Simulation summary

KCaSb (P63/mmc) / r2SCAN / net moment 0.00 μB/formula unit
Cu2Fe2Pt3 (Cmmm) / r2SCAN / magnetic moment 7.29 μB per formula unit